DFT results

We ran MACE-MPA-0 (machine-learned potential) on Sr₃NiBi₂O₉ in P3̄m1 and found that its conventional cell volume is 217.2 Å³ and its number of atoms in the cell is 15.
When Ni₃PdZn₄As₄ in P4̄3m is calculated with HSEsol, the conventional cell volume is 179.9 Å³, the number of atoms in the cell is 12 and the volume per atom is 14.99 Å³.
When Y₂Ru₂Zn in Immm is calculated with DFT-LDA, the conventional cell volume (10 atoms) is 187.8 Å³ and the volume per atom is 18.78 Å³.
When Ge3S2Cl2 in C2/m is calculated with r2SCAN+rVV10, the conventional cell volume (14 atoms) is 318.5 Å³.
When KSc₂InS₄ in P2/m is calculated with r²SCAN, the conventional cell volume is 182.6 Å³, the number of formula units Z is 1 and the volume per atom is 22.83 Å³.
We ran GGA-PBEsol on GdS₂ (gadolinium disulfide) in P2₁/c and found that its conventional cell volume (12 atoms) is 236.9 Å³.
When Tl₃TaSe₄ (thallium tantalum selenide) in I4̄3m is calculated with PET-MAD-S 1.6 (machine-learned potential), the conventional cell volume is 506.6 Å³ and the number of atoms in the cell is 16.
We ran PET-MAD-S 1.6 (machine-learned potential) on Mo2CuRh in P4/mmm and found that its conventional cell volume (4 atoms) is 56.13 Å³.
We ran r²SCAN on CaLaSiPS6 in R3 and found that its conventional cell volume (hexagonal axes, Z = 3) is 780.9 Å³ and its volume per atom is 26.03 Å³.
When Pd₃Ag₄ in Immm is calculated with PET-MAD-S 1.6 (machine-learned potential), the conventional cell volume (14 atoms) is 227.6 Å³.
When rocksalt scandium nitride in Fm3̄m is calculated with GGA-PBE, the conventional cell volume (8 atoms) is 91.79 Å³ and the volume per atom is 11.47 Å³.
We ran GGA-PBEsol on A-type praseodymium(III) oxide in P3̄m1 and found that its conventional cell volume (Z = 1) is 78.15 Å³.
When KLaTi₂O₆ in P4/mmm is calculated with r²SCAN, the conventional cell volume is 119.6 Å³, the number of formula units Z is 1 and the volume per atom is 11.96 Å³.
We ran GGA-PBEsol on SrCaPd₂In in Cc and found that its conventional cell volume is 473.2 Å³ and its number of atoms in the cell is 20.
When SrY₂Te₄ in P2/m is calculated with r²SCAN, the conventional cell volume is 260.1 Å³, the number of formula units Z is 1 and the volume per atom is 37.16 Å³.
When AgCu₃Al₆ in P3m1 is calculated with r²SCAN, the conventional cell volume is 153.0 Å³, the number of atoms in the cell is 10 and the volume per atom is 15.30 Å³.
When scheelite-type zirconium silicate is calculated with SCAN, the conventional cell volume (Z = 4) is 235.9 Å³.
When YbFCl in P4/nmm is calculated with MACE-MPA-0 (machine-learned potential) (remark: doubtful: it relaxed to a cell whose proportions differ from the given one's by over 8%), the conventional cell volume is 97.10 Å³ and the number of atoms in the cell is 6.
We ran GGA-PBEsol on Zr12In2BiPb in Fm-3 and found that its conventional cell volume is 1406 Å³ and its number of atoms in the cell is 64.
When NaCu₂TaS₄ in Ama2 is calculated with r2SCANh, the conventional cell volume (32 atoms) is 774.7 Å³.
When Cd₃ZnS₄ in P4̄3m is calculated with PET-OMAD-S+D3(BJ) (machine-learned potential), the conventional cell volume is 180.6 Å³ and the number of formula units Z is 1.
When LaAlO₃ (LAO) in P3m1 is calculated with GGA-PBE, the conventional cell volume (Z = 1) is 69.03 Å³ and the volume per atom is 13.81 Å³.
We ran r²SCAN on AgAuCdSiSe₄ in I4̄ and found that its conventional cell volume is 408.2 Å³, its number of formula units Z is 2 and its volume per atom is 25.51 Å³.
When NaO₃At in R3c is calculated with GGA-PBEsol, the conventional cell volume (hexagonal axes, 30 atoms) is 440.3 Å³ and the volume per atom is 14.68 Å³.